C13H10FNO in P-1, No. 2 was studied in r2SCAN+rVV10, where its Vzz(O) equals -15.2 ×10²¹ V/m², its ηQ(O) equals 0.27, its absolute value of eQV_zz/h at the oxygen nucleus equals 9.40 MHz, its position of the highest-frequency peak in the oxygen NQR spectrum equals 2.78 MHz, its Vzz(N) equals -7.36 ×10²¹ V/m² and its ηQ(N) equals 0.26. Within HSE06 hybrid DFT, the point defect N(O) in non-crystalline TiO (atomic ratio Ti:O = 33.3:66.7) (⟨…⟩ over sites) (remark: this method missed its lab check; a learned potential made the glass) is found to have a vertical charge transition level above the VBM, charge 0 to +1 of 0.35 eV, a vertical (Franck–Condon) 0 → +1 transition level below the CBM of 3.89 eV, a vertical charge transition level above the VBM, charge 0 to -1 of 3.17 eV, a vertical (Franck–Condon) 0 → -1 transition level below the CBM of 1.07 eV, a vertical charge transition level above the VBM, charge -1 to 0 of 0.74 eV and a vertical (Franck–Condon) -1 → 0 transition level below the CBM of 3.50 eV. Within DFT-LDA, wurtzite magnesium telluride is found to have an enthalpy of formation of -0.84 eV per atom. In experiments on MgTe (P63mc), the formation enthalpy is -209.3 kJ/mol (wurtzite, 298 K). TiAs2O6F2 in P-3m1 (on the lattice of TiP2O6F2) was studied in r2SCAN+D3(BJ) (remark: doubtful), where its hole effective mass (harmonic mean over directions) equals 1.752 m_0. scandium sesquioxide in Cm, No. 8 was studied in r2SCAN meta-GGA, where its enthalpy of formation equals -3.74 eV per atom. Measurements on Sc2O3 (Ia-3) find a formation enthalpy of -1906.7 kJ/mol (298 K). Within r2SCAN meta-GGA, strontium indium silicide (Sr2InSi2) in Cmmm, No. 65 is found to have an elastic constant C11 of 106 GPa, an elastic constant C12 of 18.5 GPa, an elastic constant C13 of 28.0 GPa, an elastic constant C22 of 54.6 GPa, an elastic constant C23 of 31.3 GPa and an elastic constant C33 of 75.7 GPa. ordered Hf0.5Zr0.5Al in P4/mmm, No. 123 was studied in r2SCAN meta-GGA, where its nearest-neighbour bond length d(Hf–Al) equals 2.98 Å and its nearest-neighbour bond length d(Zr–Al) equals 2.98 Å. RbK2Gd(AsO4)2 in P-3m1, No. 164 was studied in r2SCAN meta-GGA, where its average Rb Bader charge equals 0.88 e, its average K Bader charge equals 0.86 e, its average Gd Bader charge equals 2.24 e, its average As Bader charge equals 2.81 e and its average O Bader charge equals -1.31 e. amorphous Ta50Bi30Ti12Nb8 oxide was studied in r2SCAN+rVV10 (remark: a learned potential made the glass; this method failed its lab check; its conductivities tend to be low), where its Allen-Feldman thermal conductivity at room temperature equals 0.630 W/(m K) and its thermal diffusivity a (T = 300 K) equals 0.288 mm²/s. a (001)-oriented Ba2SbTeSe5 surface in Cmc2_1, No. 36 (top layer half a plane of Se, then Te) was studied in r2SCAN+rVV10, where its electron work function equals 4.89 eV. Within r2SCAN with HSE06 band edges, F on O's site in Ba2Nb2O7 in Cmc21 (site 4a at 0 0.3 0.21) is found to have a ZPL for capture of a valence-band hole (initial charge state 0) of 3.45 eV, a Franck–Condon relaxation energy on hole trapping by the 0 charge state of 0.44 eV, an average phonon energy ⟨ħω⟩ for hole trapping at a defect of charge 0 of 83 meV, a classical nonradiative hole-trapping barrier (defect charge 0 before capture) of 5.19 eV, a photoluminescence peak energy for radiative recombination of a valence-band hole with the defect in charge state 0 of 3.01 eV and an emission linewidth at room temperature for hole capture by the 0 charge state of 0.47 eV. Within r2SCAN+U+rVV10, C10H22CoN4O16P4 in P-1, No. 2 is found to have a spin splitting between the valence band edges of 0.42 eV and a conduction band edge splitting ΔEc between spin channels of 0.24 eV.